1. film of crystalline Hf3AlC4 on Al2O3, interfacial oxygen 4.5 nm⁻²: r2SCAN with HSE06 band edges (remark: a learned potential made the glass; doubtful) hole barrier 4.729 eV